Calculated properties

crystal  symmetry  case  method  remark  result
Ti0.49Nb0.3Si0.14W0.07Ox glass  -  -  r²SCAN+rVV10  a learned potential made the glass  density ρ 4.065 g/cc; Young's modulus (Y) 80.515 GPa; average cation coordination number 5.254; average bond distance 1.887 Å; formation energy per atom (E_form) -2.988 eV/atom
γ-MnO2  C2/m, no. 12  at 600 K  r²SCAN+U  -  50% thermal conductivity accumulation frequency 129 cm^-1; 90% thermal conductivity accumulation frequency 307 cm^-1
Rh4Co  I4/m, no. 87  -  DFT (PBEsol)  -  net magnetic moment μ 0.38 μB per atom
LiY3GeS7  P63  -  r2SCAN meta-GGA  -  shortest Ge–S bond length 2.20 Å; shortest Li–S bond length 2.51 Å; shortest Y–S bond length 2.71 Å
ZrAsP  Pnma, no. 62  -  r2SCAN meta-GGA  -  interband contribution to ε2 at 3 eV 24; interband contribution to ε2 at 5 eV 15
MgTi2O4  Imm2  -  r²SCAN+U  -  volume 10.7 Å³ per atom
PbInTeI  R3m, no. 160  temperature: 300  r²SCAN+rVV10  -  highest principal lattice thermal conductivity (LTC) at 300 K from an r2SCAN phonon BTE calculation 0.92 W/m-K; mean κ_lat at 300 K with no phonon–isotope scattering (r2SCAN phonon BTE) 0.89 W/m-K; four-phonon scattering fraction for heat-carrying modes at 300 K from the Boltzmann transport equation with r2SCAN 15.0 %; thermal-conductivity-weighted median phonon mean free path at 300 K from r2SCAN BTE calculations 9.6 nm; lattice contribution to the thermal conductivity along a at 300 K (Boltzmann transport, r2SCAN functional) 0.92 W/m-K; r2SCAN lattice thermal conductivity κL in the b direction at 300 K from the phonon Boltzmann equation 0.92 W/m-K
MgPu2O8  C2/m, no. 12  -  r2SCAN meta-GGA  -  volume 12.8 Å³ per atom